Sc4HfN4 (R-3m) / r²SCAN / Re ε_r at 633 nm wavelength -4.0 / ε″(633 nm) 3.6
Pd2Te3 (R-3m) / HSE06 / mean density of states in a window of roughly ±0.2 eV centred on E_F 0.461 states/eV per atom
IrNiCu₂ (Pmm2) / PET-OMat-S (machine-learned potential) / softest optical mode frequency at q = 0 (negative if unstable) 103.3 cm⁻¹
Cs₂AsCl₅ (I4mm) / PBEsol / static dielectric constant 7
Co₄Pt₃Mn₂ (C2/m), biaxially strained by -3.6% in the (001) plane, cell otherwise fixed / PBEsol (remark: doubtful) / computed bandgap 0.0 eV
Ba₃AgZn₂ (P4/mmm) / r²SCAN / volume-specific absorption cross-section σ_abs/V of a small sphere in H₂O (400–700 nm) 34 μm²/μm³ / volume-specific absorption cross-section σ_abs/V of a small sphere in H₂O (700–1350 nm) 10 μm²/μm³
Sr2AlGeAs (P21/m) / r2SCAN+rVV10 / shear modulus 21.1 GPa / Young's modulus 53.1 GPa / Poisson's ratio ν 0.26 / D_calc 3.96 g/cm3 / bulk modulus under hydrostatic loading 35.6 GPa / elastic anisotropy (universal index) 0.67
TcP₃ (Pnma), electrons as charge carriers / HSE06 with spin–orbit coupling / Seebeck coefficient S at T = 300 K and doping concentration 1e+18 cm⁻³ -492 μV K⁻¹ / Seebeck coefficient S at T = 300 K and doping concentration 1e+19 cm⁻³ -299 μV K⁻¹ / Seebeck coefficient S at T = 300 K and doping concentration 1e+20 cm⁻³ -144 μV K⁻¹ / Seebeck coefficient S at T = 300 K and doping concentration 1e+21 cm⁻³ -64 μV K⁻¹